First-principles data

Q: What does r²SCAN+rVV10 give for orthorhombic AcSBr (space group Pca21)?
A: The magnetic moment is 0.00 μ_B/atom.

Q: What does r²SCAN+rVV10 give for hexagonal Ca(SeH)Br (space group P63mc)?
A: The magnetic moment is 0.00 μ_B/atom.

Task: estimate the r²SCAN+rVV10 result for tetragonal CdFe2S4 (space group I-4).
Answer: magnetic moment 0.00 μ_B/atom

Task: estimate the r²SCAN+rVV10 result for tetragonal RbAuF4 (rubidium tetrafluoroaurate) (space group I4/mcm).
Answer: magnetic moment 0.00 μ_B/atom

Task: estimate the r²SCAN result for triclinic (N3S4)(HSO4) (space group P1).
Answer: magnetic moment 0.00 μ_B/atom

Q: What does r²SCAN+rVV10 give for triclinic SrTiCl6 (space group P-1)?
A: The magnetic moment is 0.00 μ_B/atom.

Task: estimate the r²SCAN result for cubic NiCu2Pt (space group F-43m).
Answer: magnetic moment 0.19 μ_B/atom

Task: estimate the GGA-PBE result for orthorhombic SrNi3Rh2Sb3 (space group Cmcm).
Answer: magnetic moment 0.00 μ_B/atom

Task: estimate the r²SCAN+rVV10 result for tetragonal Cs2SrCl4 (space group I-42d).
Answer: magnetic moment 0.00 μ_B/atom

Q: What does r²SCAN give for PbFCl-type NdSeF (remark: 4f moments left out)?
A: The magnetic moment is 0.00 μ_B/atom.

Q: What does r²SCAN give for hexagonal Li2SrTl3 (space group P6/mmm)?
A: The magnetic moment is 0.00 μ_B/atom.

Q: What does r²SCAN give for rhombohedral K3Cu3FeF12 (space group R-3)?
A: The magnetic moment is 0.00 μ_B/atom.

Task: estimate the r²SCAN+D4 result for triclinic (C2H4O2)2(Cl2) (space group P-1).
Answer: magnetic moment 0.00 μ_B/atom

Q: What does r²SCAN give for Rb2MnSe4 (space group I-42d)?
A: The magnetic moment is 0.00 μ_B/atom.

Q: What does r²SCAN+rVV10 give for KBP2O7 (space group P-1)?
A: The magnetic moment is 0.00 μ_B/atom.

Q: What does r²SCAN+rVV10 give for monoclinic NaPb2SbTe4 (space group P2/m)?
A: The magnetic moment is 0.00 μ_B/atom.

Task: estimate the GGA-PBE result for tetragonal Li2CaGe2 (space group I4/mmm).
Answer: magnetic moment 0.00 μ_B/atom

Task: estimate the r²SCAN result for normal spinel magnesium orthotitanate (space group Fd-3m).
Answer: magnetic moment 0.00 μ_B/atom

Task: estimate the r²SCAN result for tetragonal YMgPdGe2 (space group I-4m2).
Answer: magnetic moment 0.00 μ_B/atom

Task: estimate the r²SCAN+U result for monoclinic CdCo4VO8 (space group Cm) (remark: the magnetic order is undecided).
Answer: magnetic moment 0.07 μ_B/atom

Task: estimate the r²SCAN+rVV10 result for orthorhombic SrZnSnSe4 (space group Ama2).
Answer: magnetic moment 0.00 μ_B/atom

Task: estimate the GGA-PBE result for tetragonal SrPt2Hg2 (space group I4/mmm).
Answer: magnetic moment 0.00 μ_B/atom

Task: estimate the r²SCAN+rVV10 result for Rb3In10 (space group I4/mmm).
Answer: magnetic moment 0.00 μ_B/atom

Q: What does r²SCAN give for Ba3BiO (space group Pm-3m)?
A: The magnetic moment is 0.00 μ_B/atom.